Calculations on Ti3PtZn2 (P-3m1) with SOGGA11 yield a cell volume of 97.51 Å³ and a number of formula units Z of 1. With r²SCAN, we obtain for Ti<sub>3</sub>NiIr<sub>2</sub>In<sub>2</sub>Al (Amm2) a cell volume (18 atoms) of 286.2 Å³ and a volume per atom of 15.90 Å³. With r²SCAN, we obtain for Mg6SnO8 (Fm-3m) a cell volume (Z = 4) of 622.2 Å³. With r²SCAN+U+rVV10, we obtain for CuMg<sub>4</sub>O<sub>5</sub> (I4/m) a cell volume (Z = 2) of 185.6 Å³. With r²SCAN, we obtain for La<sub>2</sub>O<sub>2</sub>(O<sub>2</sub>) (C2/m) a cell volume (12 atoms) of 186.1 Å³. Calculations on Si (silicon) with MS2 yield a cell volume (8 atoms) of 160.7 Å³. With r²SCAN+rVV10, we obtain for Na2O (Fm-3m) a cell volume (12 atoms) of 163.0 Å³. With WC, we obtain for SrAgZnGa (R3m) a cell volume (hexagonal axes, 12 atoms) of 276.0 Å³.